First-principles data

| Formula | Symmetry | Case | Functional | Remark | Result |
|---|---|---|---|---|---|
| tetragonal HfTa<sub>2</sub>Mn<sub>3</sub> | P4/mmm, #123 | - | r2SCAN meta-GGA | - | unsigned on-site spin magnetic moment (Mn, w/ SOC) 0.30 μB; net μ<sub>spin</sub> (SOC) 0.45 μB per formula unit |
| cubic Y<sub>3</sub>InN | Pm-3m, #221 | - | r2SCAN meta-GGA | - | magnetization M 0.00 μB/atom |
| MnTh2Se5 | C2/c | - | r²SCAN+rVV10 | - | electron effective mass along the b axis 1.5 mₑ; electron m* (∥ c) 2.8 mₑ; effective mass of electrons normal to the (100) plane 12 mₑ |
| Zr3Cu4Si4 | Immm | - | r2SCAN meta-GGA | - | reflectivity at 450 nm 45 %; reflectivity at 550 nm 49 %; reflectivity at 633 nm 50 %; reflectivity at 650 nm 50 % |
| tetragonal MgCd<sub>2</sub>S<sub>2</sub>Se | I-4m2, #119 | biaxially strained by +2.4% in the (001) plane | HSE06 hybrid DFT | - | theoretical band-gap energy 2.42 eV |
| NaZn2GaO4 | I-42m | +2% biaxial strain in the (110) plane | r2SCAN meta-GGA | - | out-of-plane strain normal to (110) -2.079 % |
| monoclinic Sc<sub>6</sub>As<sub>5</sub>S | C2/m, #12 | - | r2SCAN meta-GGA | - | elastic constant C<sub>11</sub> 177 GPa; elastic constant C<sub>12</sub> 46.9 GPa; elastic constant C<sub>13</sub> 57.8 GPa; elastic constant C<sub>22</sub> 177 GPa; elastic constant C<sub>23</sub> 58.3 GPa; elastic constant C<sub>33</sub> 165 GPa |
| orthorhombic Ti<sub>6</sub>InSn | Amm2, #38 | - | r2SCAN meta-GGA | - | magnetization M 0.00 μB/atom |
| monoclinic CsRbNa<sub>4</sub>AsP | C2, #5 | - | SevenNet-0 (machine-learned potential) | doubtful: it relaxed to a cell whose proportions differ from the given one's by over 8% | volume 33.4 Å³ per atom |
| cubic Ba<sub>2</sub>GaTaO<sub>6</sub> | Fm-3m, #225 | at a temperature of 600 K | r2SCAN meta-GGA | - | 50% quantile of the κ<sub>L</sub>-weighted phonon frequency distribution for a 100 nm grain size 110 cm-1; 90% quantile of the κ<sub>L</sub>-weighted phonon frequency distribution for a 100 nm grain size 347 cm-1 |
| monoclinic Ag<sub>2</sub>V<sub>2</sub>O<sub>7</sub> | C2/m, #12 | - | r²SCAN shifted to the HSE06 gap | - | theoretical energy difference ΔE (absorption onset minus band gap) 0.11 eV; optical absorption edge at 10 μm⁻¹ (direct transitions only) 1.99 eV |
| tetragonal Zr<sub>8</sub>W | I4/mmm, #139 | (001) plane strained biaxially by +1%, remaining dimensions unchanged | HSE06 hybrid DFT | - | mean density of states in a window of roughly ±0.2 eV centred on E<sub>F</sub> 1.294 states/eV per atom |
| tetragonal FeCoAl<sub>2</sub> | P4/mmm, #123 | (110) facet | r2SCAN meta-GGA | - | surface energy 2.24 J/m2 |
| CaMg2MnS4 | I4/mmm | - | r²SCAN shifted to the HSE06 gap | - | optical absorption edge at 1 μm⁻¹ (direct transitions only) 3.56 eV; theoretical energy difference ΔE (absorption onset minus band gap) 0.55 eV; optical absorption edge at 10 μm⁻¹ (direct transitions only) 4.24 eV; optical absorption coefficient for vertical transitions at a wavelength of 589 nm 0.00 per μm; ideal solar cell efficiency η (thickness L = 0.5 μm, direct absorption) 0.8 % |
| TlMnPaO6 | P312 | - | r2SCAN meta-GGA | - | unsigned on-site spin magnetic moment (Mn, w/ SOC) 2.53 μB |
| orthorhombic Ta<sub>4</sub>Cr<sub>3</sub>Fe | Pmmm, #47 | - | r2SCAN meta-GGA | - | formation energy 0.04 eV/atom |
| triclinic VOF<sub>2</sub> (vanadium oxydifluoride) | P1, #1 | - | r²SCAN+U | - | volume 12.5 Å³ per atom |
| MnAg4Sn | R3m | - | PET-OMat-S (machine-learned potential) | - | volume 19.8 Å³ per atom |
| trigonal CaZn<sub>2</sub>P<sub>2</sub> | P-3m1, #164 | - | HSEsol | - | theoretical band-gap energy 1.43 eV |
| monoclinic La<sub>8</sub>MgZn<sub>2</sub> | C2/m, #12 | - | r2SCAN meta-GGA | - | ρλ along the worst axis 32.9 ×10⁻¹⁶ Ω m² |
| rhombohedral ScAlCO | R-3m, #166 | temperature: 300, mass of: O, mass: 160.0 | Boltzmann equation in r²SCAN, with O's mass set to 160 | - | Tr(κ<sub>ph</sub>)/3 at T = 300 K from the phonon Boltzmann equation at the r2SCAN level, with one atomic species assigned a different mass 12.17 W m⁻¹ K⁻¹; lattice thermal conductivity along the most conductive direction at 300 K (BTE, r2SCAN, atomic mass of one element changed) 13.57 W m⁻¹ K⁻¹; lowest directional κ<sub>L</sub> at 300 K (r2SCAN, phonon BTE, mass of one element altered) 9.37 W m⁻¹ K⁻¹; lattice thermal conductivity anisotropy κ<sub>max</sub>/κ<sub>min</sub> at 300 K with one element's mass changed (BTE, r2SCAN) 1.45; isotopically pure average lattice thermal conductivity at 300 K (r2SCAN, BTE, one element's mass changed) 12.19 W m⁻¹ K⁻¹; average frequency-normalised phonon broadening at 300 K from Boltzmann transport in r2SCAN with a modified mass for one element 1.95 % |
| tetragonal TaZn<sub>2</sub>Si | P4/mmm, #123 | - | r²SCAN+D3(BJ)-ATM | - | volume 14.3 Å³ per atom |
| orthorhombic ScPdSi | Pnma, #62 | - | r2SCAN meta-GGA | - | interband contribution to ε<sub>2</sub> at 3 eV 10; interband contribution to ε<sub>2</sub> at 5 eV 9.3 |
| orthorhombic Y<sub>3</sub>Sc<sub>2</sub>Zn<sub>3</sub> | Immm, #71 | - | r2SCAN meta-GGA | metallic, and in good metals electrons carry most of the heat | Pugh ratio (K/G) 1.75; speed of longitudinal sound waves 4.68 km/s; speed of sound (transverse waves) 2.67 km/s; average acoustic velocity 2.96 km/s; Debye temperature θ<sub>D</sub> 309 K; minimal lattice thermal conductivity (k<sub>min</sub>) 0.68 W m⁻¹ K⁻¹ |